Computed values

Task: estimate the r²SCAN result for cubic Ga$_{7}$Zn (space group Fm$\bar{3}$m, No. 225).
Answer: field gradient Vzz (Zn) 0.00 ×10²¹ V/m²

Task: estimate the r²SCAN result for orthorhombic Al$_{3}$InP$_{3}$Sb (space group Pmm2, No. 25) ((001)-plane biaxial strain: +1.5%).
Answer: lowest optical phonon at the zone centre (negative if imaginary) 68.40 cm⁻¹